First-principles data

Q: What does r²SCAN+rVV10 give for CaCu2F12 [P-4m2, #115]?
A: The enthalpy of formation is -1.64 eV/atom.